CsCeCdSe3 [Cmcm]
functional: SCAN
Ce spin magnetic moment ms: 0.99 μ_B